First-principles data

[r²SCAN with HSE06 band edges] Al₁₁O₁₅N [P1], C at the N position (CN): zero-phonon line (ZPL) for hole capture at q = -1 = 3.29 eV, relaxation energy for hole capture in charge state -1 = 1.23 eV, average phonon energy for hole capture in charge state -1 = 83 meV, Huang–Rhys factor (lower bound) for hole capture in the -1 charge state = 14.7, classical hole capture barrier from the configuration coordinate diagram (initial charge -1) = 0.87 eV, free-to-bound emission peak (radiative hole capture, initial q = -1) = 2.06 eV